Calculated properties

Task: estimate the DFT-PBE result for ZnSiO₃ (space group Cm).
Answer: unit-cell volume 218.8 Å³, number of atoms in the cell 20 and volume per atom 10.94 Å³

Q: What does DFT-HSE06 give for MoCu (space group P6₃/mmc)?
A: The volume of the unit cell (Z = 2) is 59.88 Å³ and the volume per atom is 14.97 Å³.

Task: estimate the DFT-PBEsol result for Ca₆AlFeO₂ (space group Fm3̄m).
Answer: unit cell volume (Z = 4) 860.7 Å³

Task: estimate the DFT-r2SCAN result for ordered Cu₂Se₀.₅S₀.₅ (space group C222₁).
Answer: unit cell volume 371.3 Å³ and number of atoms in the cell 24

Task: estimate the MACE-MPA-0 (machine-learned potential) result for PtNiCu₂ (space group R3̄m).
Answer: cell volume V (hexagonal axes, 12 atoms) 154.8 Å³ and volume per atom 12.90 Å³

Task: estimate the DFT-r2SCAN result for Li₄Ba₃SrAs₄ (space group P3̄m1).
Answer: conventional cell volume (12 atoms) 317.2 Å³ and volume per atom 26.43 Å³

Q: What does r²SCAN+rVV10 give for cinnabar-type HgSe?
A: The conventional cell volume is 157.7 Å³, the number of formula units Z is 3 and the volume per atom is 26.28 Å³.

Task: estimate the DFT-r2SCAN result for In₇Si₂ (space group P4/mmm).
Answer: cell volume V (9 atoms) 218.8 Å³ and volume per atom 24.31 Å³

Task: estimate the r²SCAN+rVV10 result for AgCu₂TaTe₄ (space group P4̄2m).
Answer: cell volume (8 atoms) 221.0 Å³

Task: estimate the DFT-r2SCAN result for CuZn2InSe4 (space group I-42m).
Answer: volume of the unit cell (Z = 2) 377.8 Å³

Q: What does DFT-HSE06 give for LiCd₂GaS₄ (space group I4̄)?
A: The unit cell volume is 361.2 Å³, the number of atoms in the cell is 16 and the volume per atom is 22.57 Å³.

Q: What does PET-OMat-S (machine-learned potential) give for Cu₂ICl (space group P4̄m2)?
A: The unit cell volume is 94.81 Å³, the number of formula units Z is 1 and the volume per atom is 23.70 Å³.

Task: estimate the PBE+D3(BJ) result for NbSSe (space group P63mc).
Answer: unit cell volume (6 atoms) 120.7 Å³ and volume per atom 20.11 Å³

Task: estimate the DFT-PBEsol result for ThPd2Si2 (space group I4/mmm).
Answer: conventional cell volume 174.6 Å³ and number of atoms in the cell 10

Task: estimate the DFT-r2SCAN result for Zr₄WSi₅ (space group R3̄m).
Answer: unit cell volume (hexagonal axes) 563.8 Å³ and number of formula units Z 3

Task: estimate the r²SCAN+SOC result for MgLaY (space group I4mm).
Answer: conventional cell volume 754.0 Å³ and number of formula units Z 8

Task: estimate the DFT-r2SCAN result for CrCoP₂ (space group Pmn2₁).
Answer: volume of the unit cell (8 atoms) 98.80 Å³ and volume per atom 12.35 Å³

Task: estimate the DFT-PBEsol result for La₃Ta₂N₃O₄ (space group I4̄m2).
Answer: volume of the unit cell (24 atoms) 333.2 Å³ and volume per atom 13.88 Å³

Task: estimate the PBE+D3(BJ) result for W₂O₃Se₃ (space group Cmm2).
Answer: volume of the conventional unit cell (16 atoms) 406.5 Å³ and volume per atom 25.41 Å³

Q: What does DFT-PBEsol give for ordered Sn₀.₁Si₀.₄Ge₀.₅ (space group I4̄)?
A: The cell volume is 452.5 Å³ and the number of atoms in the cell is 20.

Task: estimate the SevenNet-l3i5 (machine-learned potential) result for Cd₂InGa₃O₈ (space group R3̄m).
Answer: unit cell volume (hexagonal axes) 526.7 Å³ and number of atoms in the cell 42

Q: What does AM05 give for PtSi (space group P4/nmm)?
A: The unit cell volume (Z = 2) is 57.00 Å³.

Task: estimate the DFT (LDA) result for GeScBiTe₄ (space group I4̄m2).
Answer: volume of the unit cell 421.5 Å³, number of formula units Z 2 and volume per atom 30.11 Å³

Q: What does GFN1-xTB (tight binding) give for ordered Si₀.₃₇₅Ge₀.₆₂₅ (space group P3m1)?
A: The volume of the conventional unit cell (8 atoms) is 186.8 Å³.

Task: estimate the PET-OMAD-S (machine-learned potential) result for InGa2AlAs4 (space group R3m).
Answer: volume of the unit cell (hexagonal axes) 578.7 Å³ and number of formula units Z 3

Q: What does DFT-r2SCAN give for HfTaN (space group P-3m1)?
A: The unit-cell volume is 85.80 Å³, the number of atoms in the cell is 6 and the volume per atom is 14.30 Å³.

Q: What does rVV10 give for NbWS₄ (space group P2/m)?
A: The volume of the conventional unit cell is 116.7 Å³ and the number of formula units Z is 1.

Q: What does DFT-PBEsol give for Ti₂WAl₉ (space group Fmmm)?
A: The cell volume V (48 atoms) is 730.1 Å³.

Q: What does PBE+D3(BJ) give for In2B2N3P (space group P3m1)?
A: The volume of the unit cell (Z = 1) is 105.0 Å³.

Task: estimate the DFT-r2SCAN result for Au₂HgSiS₃Se (space group Cm).
Answer: cell volume 382.9 Å³ and number of atoms in the cell 16

Q: What does PET-OMAD-S (machine-learned potential) give for delafossite AgAlO₂ (space group R3̄m)?
A: The volume of the conventional unit cell (hexagonal axes, 12 atoms) is 131.6 Å³ and the volume per atom is 10.97 Å³.

Q: What does DFT-PBE give for Zr₃Cu₄Ge₄ (space group Immm)?
A: The cell volume (Z = 2) is 352.9 Å³.